Calculated properties

According to r2SCAN+rVV10, SBr₄ [Ama2, orthorhombic] has an E_hull of 0.0 meV atom⁻¹, a crystal binding energy relative to isolated atoms of 1.85 eV atom⁻¹ and a volumetric mass density of 3.80 g/cm^3.

According to DFT-r2SCAN, RaLaZnRuO6 [Cm] has an E_hull of 54 meV atom⁻¹, a crystal binding energy relative to isolated atoms of 5.31 eV atom⁻¹, a volumetric mass density of 7.95 g/cm^3 and a formation energy per atom including spin-orbit coupling of -2.287 eV atom⁻¹.